Formula; Symmetry; System; Functional; Remark; Conduction band minimum below the vacuum level [eV]
rhombohedral chromium germanium telluride (CrGeTe3); R-3; (0001)-oriented surface, terminated by 3 Te, with Ge beneath, from the bulk band edges; HSE06 hybrid DFT; -; 4.55
orthorhombic NiC6N2H4Br2; Pmc2_1; (010)-oriented surface, terminated by H (out of HBr), with C (out of 3 C), H, H, 2 C (out of 3 C), Br (out of HBr) and CN beneath, from the bulk band edges; r²SCAN+rVV10; -; 2.82
orthorhombic barium triselenide (BaSe3); Cmcm; (001)-oriented surface, 5.8 Å film; DFT-LDA; -; 4.21
trigonal CaCu2F9; P321; (01-12)-oriented surface, CuF2-terminated, with F beneath, from the bulk band edges; HSE06 hybrid DFT; The electron affinity lies outside the usual range, so it may be wrong; 9.25
monoclinic CsVO2(SeO3); P2_1; (100)-oriented surface, O-terminated, with O beneath, from the bulk band edges; HSE06 hybrid DFT; -; 3.48
tetragonal Ba3In2O5Cl2; I4/mmm; (001)-oriented surface, Cl-terminated, with Ba beneath, from the bulk band edges; HSE06 hybrid DFT; -; 3.26
cubic ZnBe3Se4; P-43m; (310)-oriented surface, terminated by Be (out of Be2Se2), with Se (out of ZnBeSe2), Be2Se (out of Be2Se2), BeSe2 (out of ZnBeSe2) and Be2Se2 beneath, from the bulk band edges; HSE06 hybrid DFT; -; 2.95
cubic Ba2MgSO6; Fm-3m; (110)-oriented surface, 8.2 Å film; optB88-vdW; -; 3.63